DFT results

compound	space group	case	method	result
Co3Ru	P-6m2	-	r²SCAN	compliances at 0 K (S11 + S12) 2.11 1/TPa; compliances at 0 K (S13) -0.73 1/TPa; compliances at 0 K (S33) 2.97 1/TPa
TiV2C2	R-3m	-	r²SCAN	density 5.46 g/cm³; energy above competing phases 5 meV/atom; cohesive energy 6.58 eV/atom; states at Fermi level 0.29 per eV per atom
ScMnAsO	P4/nmm	-	PBEsol	magnetic moment 0.38 μB/atom
CuTaS3	Pnma	calculated at 300 K	r²SCAN	lattice thermal conductivity within one 100 nm grain (a) 1.6 W/(m K); lattice thermal conductivity within one 100 nm grain (b) 8.3 W/(m K); lattice thermal conductivity within one 100 nm grain (c) 1.6 W/(m K)